Calculated properties

DFT (r2SCAN) run on Sr3Pd3In8 (space group Immm) finished: E_f = -0.60 eV/atom
DFT (r2SCAN) run on BaIr2GaGe (space group P4/nmm) finished: Fermi-level DOS including spin-orbit effects = 0.37 per eV per atom
DFT (r2SCAN) run on Sc6Se5 (space group C2/m) finished: Sc-3d N(EF) per eV per Sc atom = 0.91, Se-4p N(EF) per eV per Se atom = 0.049
LAK run on InAl4N5 (space group R-3m) (remark: doubtful: it includes the strain energy of another functional's geometry) finished: E_f = -0.98 eV/atom
DFT (r2SCAN) run on CaSnRuO6 (space group P-31c), 300 K (remark: metallic, and in good metals electrons carry most of the heat; the lattice part leaves out scattering by electrons, so may be too high) finished: lattice contribution to the thermal conductivity along a within one grain of size 100 nm = 3.7 W/m·K, intragrain lattice thermal conductivity along b for a grain size of 100 nm = 3.7 W/m·K, lattice thermal conductivity κL of an individual 100 nm crystallite along the c axis = 2.1 W/m·K
DFT (r2SCAN) run on CaBiO3 (space group C2/c) finished: shear modulus G = 49.2 GPa, Young's modulus = 130 GPa, ν = 0.32, density ρ = 6.77 g/cc, incompressibility K = 120 GPa, universal elastic anisotropy (AU) = 0.42
DFT (r2SCAN) run on TiIr2B4 (space group Immm) finished: electronic DOS in a window of about ±0.2 eV centered on the Fermi energy = 0.264 states/eV per atom
DFT (r2SCAN) run on KUO2(NO3)3 (space group C2/c) finished: energy distance from the lowest conduction band to the next = 0.00 eV, hole effective mass = 21 m_0, hole DOS mass mdh = 16 m_0, NV (300 K) = 1.7e+21 cm⁻³, splitting of the top two valence bands = 0.00 eV
r2SCAN + SOC run on Cu2CdSnTe2S2 (space group Fmm2), holes in the valence band (remark: The undoped crystal's own electrons and holes change the coefficient by 10 μV/K or more up to 10¹⁹ per cm³ at 300 K, up to 10²⁰ at 600 K and up to 10²⁰ at 900 K, and the second set's often at heavier doping and lower temperature too. Those values, of which some even have their sign reversed, hang on the gap, and on giving electrons and holes the same relaxation time. r2SCAN usually makes a gap too narrow. HSE06 gives these bands a gap of 0.53 eV) finished: Seebeck coefficient S at T = 900 K and doping concentration 1e+18 cm⁻³ = -45 μV/K, Seebeck coefficient S at T = 900 K and doping concentration 1e+19 cm⁻³ = -21 μV/K, Seebeck coefficient S at T = 900 K and doping concentration 1e+20 cm⁻³ = 163 μV/K, Seebeck coefficient S at T = 900 K and doping concentration 1e+21 cm⁻³ = 138 μV/K
DFT (r2SCAN) run on Ce2OsRhAs2O2 (space group P-4m2) finished: absolute value of the spin moment μS at the Ce site (SOC included) = 0.72 Bohr magnetons
DFT (r2SCAN) run on Sc2AuIn (space group Fm-3m) finished: 5p orbital population per In atom (occupied states) = 2.9, centroid of the occupied In 5p PDOS (EF = 0) = -2.40 eV
r2SCAN+rVV10 run on LiAg3HfTe4 (space group P-43m) finished: calculated direct band gap with SOC = 2.12 eV
r2SCANh run on PbHg8Zn7O16 (space group C2/m), treated as non-magnetic finished: calculated Eg = 1.69 eV
DFT (r2SCAN) run on Rb2SeI4 (space group I4/mmm) finished: E_f = -1.12 eV/atom
PBEsol+DMFT at 600 K with a fixed double counting run on MgNi6Ga (space group P4/mmm), double counting: fixed, bands: pbesol, kelvin: 600 finished: share of the density of states projected onto magnetic ions at the poorer gap edge in dynamical mean-field theory (0 if there is no gap or a wide band sets it) = 0.00 %
MS2 run on Zr4FeNiSb2 (space group Pm) finished: calculated Eg = 0.00 eV
r2SCAN+rVV10 run on RbGd2CuSe4 (space group Cmcm) finished: phonon free energy at 50 K = 22 meV per atom, phonon free energy at 100 K = 16 meV per atom, phonon free energy at 200 K = -10 meV per atom, phonon free energy at 298 K = -47 meV per atom, phonon free energy at 600 K = -206 meV per atom, phonon free energy at 1000 K = -475 meV per atom
r2SCAN+rVV10 run on Sc6Sn2BiTe3 (space group C2/m) finished: E_f = -1.07 eV/atom
DFT (r2SCAN) run on TiMn2GaC2 (space group P63/mmc) finished: E_f = -0.44 eV/atom
DFT (LDA) run on LiNbPtZn (space group F-43m) finished: CBM effective mass = 0.20 m_0
r2SCAN+rVV10 run on chromium monoboride (010) (Cmcm)/lanthanum antimonide (100) (Fm-3m) stack finished: work of separation (WoS) = 2.41 J m⁻², shortest nearest-neighbour distance across the interface = 2.41 Å, contact potential difference Φ(CrB) − Φ(LaSb) = 0.30 eV
r2SCAN+rVV10 run on ordered Cs0.5Rb0.5Se (space group P-62m) finished: V/N = 41.1 A^3/atom
hybrid DFT (HSE06) run on Cs2Na2HfSe4 (space group C222) finished: calculated Eg = 3.39 eV
DFT (r2SCAN) run on Sr4MgAu (space group P2_1/m) finished: total spin moment M_spin with spin–orbit coupling (SOC) = 0.12 μB per formula unit
DD-r2SCANH with spin-orbit coupling run on AgCuGa2Se4 (space group I-4) finished: minimum direct energy gap less the fundamental gap with the dielectric-dependent hybrid DD-r²SCANH = 0.00 eV
AM05 run on Au2Ag8In(001) surface (space group C2/m), 12.5 Å thick film finished: WF = 4.00 eV
r2SCAN+rVV10 run on Cs3CaCe2S6 (space group C2/m) finished: Ca-3d N(EF) per eV per Ca atom = 0.007, Ce-5d N(EF) per eV per Ce atom = 0.004, Ce-4f N(EF) per eV per Ce atom = 5.36, S-3p N(EF) per eV per S atom = 0.003
r2SCAN with HSE06 band edges run on SrZrF6 (strontium hexafluorozirconate) (space group Cmme), O dopant on a F site (O_F), Wyck. pos. 8m, x/a = 0, y/b = 0.08, z/c = 0.15 finished: zero-phonon line (ZPL) for electron capture at q = 0 = 5.20 eV, relaxation energy for electron capture in charge state 0 = 2.20 eV, mean phonon energy of the q → q − 1 electron-capture transition with q = 0 = 42 meV, lower limit on the Huang–Rhys factor for electron capture by a center of charge 0 = 52.5, emission peak energy for radiative electron capture in charge state 0 = 3.00 eV
DFT (r2SCAN) run on tetragonal lanthanum fluoride selenide finished: density ρ = 6.35 g/cc, E_compound − E_competing phases = 8 meV per atom, cohesive energy = 5.78 eV/atom
r2SCAN+U run on BiCr2WO8 (space group Cmmm) finished: net spin moment = 0.02 Bohr magnetons per atom
r2SCAN+rVV10 with HSE06 band edges run on C4H2Cl2N4O2 (space group C2/c), S dopant on an O site (S_O), 8f site at (0.02, 0.16, 0.08), in equilibrium with the host's decomposition products (remark: further charges may be stable) finished: formation energy (charge +1, Fermi level at VBM) = -0.17 eV, formation energy (charge 0, Fermi level at VBM) = -0.02 eV
r2SCAN with HSE06 band edges run on BaSi7P10 (space group P1), Al dopant on a Si site (Al_Si), 1a position (0.49, 0.64, 0.52), optimal growth conditions for forming this defect (remark: further charges may be stable) finished: formation energy (charge -1, Fermi level at VBM) = 1.23 eV